r2SCAN predicts that rhombohedral yttrium nickel germanide (YNiGe₂) (R3̄m) has a density ρ of 6.885 g/cm^3, an average nearest-neighbour interatomic distance of 2.546 Å, a unit cell dimension a of 3.969 Å, a c-axis length of 15.53 Å and an average nearest-neighbor distance at the 6-coordinate Ge site of 2.605 Å.